DFT results

- SbSiTe3 (R-3), neutral Te vacancy: DFT (r2SCAN) total magnetic moment change ΔM upon vacancy formation 0.00 Bohr magnetons
- monoclinic Hf5TaC6 (C2/m), neutral C-site vacancy: DFT (r2SCAN) total magnetic moment change ΔM upon vacancy formation 0.00 Bohr magnetons
- triclinic Rb6Fe6SnSi17O48 (P1), neutral O-site vacancy: r²SCAN+U total magnetic moment change ΔM upon vacancy formation 0.00 Bohr magnetons
- Sr2CoAlO6 (Fm-3m), neutral O vacancy: DFT (r2SCAN) total magnetic moment change ΔM upon vacancy formation 0.00 Bohr magnetons